Measurements on Cl2 Hg1 (Pnma) find a band gap of 4.4 eV.
Task: estimate the r2SCAN+D4 result for Cl2 Hg1 in Pnma.
Answer: calculated smallest valence-to-conduction band separation at the same k-point 3.23 eV